Computed values

PBEsol+DMFT predicts that tetragonal ZrHf2Ru in P4mm has a Sommerfeld parameter γ of 10.132 mJ/(mol K²). PBEsol+DMFT gives NbMo3Se7Te in P3m1 (-1% biaxial strain in the (0001) plane) a Sommerfeld parameter γ of 8.14 mJ/(mol K²). PBEsol+DMFT predicts that hexagonal Zr3Ag2PdAl3 in P-62m has a Sommerfeld parameter γ of 10.674 mJ/(mol K²). PBEsol+DMFT gives L10 TiRh a Sommerfeld parameter γ of 7.740 mJ/(mol K²). Experimentally, TiRh (phase not stated) has a Sommerfeld coefficient of 4.92 mJ/(mol K²) (low-temperature specific heat). PBEsol+DMFT predicts that tetragonal Ti2CO in I4_1/amd has a Sommerfeld parameter γ of 4.876 mJ/(mol K²). PBEsol+DMFT gives cubic MoCo4Pt in F-43m (biaxial ε_∥ = +1%, (001) plane) a Sommerfeld parameter γ of 52.608 mJ/(mol K²). PBEsol+DMFT predicts that orthorhombic NiPdZn10 in Imm2 (uniaxial strain ∥ [010]: +2.25%) has a Sommerfeld parameter γ of 8.64 mJ/(mol K²). PBEsol+DMFT gives A15 niobium-tin (Nb3Sn) in Pm-3n a Sommerfeld parameter γ of 22.320 mJ/(mol K²). In experiments on Nb3Sn (Pm-3n), the Sommerfeld coefficient is 54.8 mJ/(mol K²) (A15). PBEsol+DMFT predicts that orthorhombic TiTaRe3 in Fmm2 (at 10 GPa) has a Sommerfeld parameter γ of 7.405 mJ/(mol K²). PBEsol+DMFT gives Hf4TiPt3 in Cmmm (on the lattice of Ta4TiPt3) a Sommerfeld parameter γ of 14.728 mJ/(mol K²). PBEsol+DMFT gives 2H-niobium diselenide (NbSe2) in P6_3/mmc (uniaxial strain ∥ [11-20]: -1%) a Sommerfeld parameter γ of 8.268 mJ/(mol K²). Experiment gives unstrained NbSe2 (2H, P63/mmc) a Sommerfeld coefficient of 18.51 mJ/(mol K²). PBEsol+DMFT predicts that hexagonal ZrPdSi in P6_3mc has a Sommerfeld parameter γ of 2.103 mJ/(mol K²).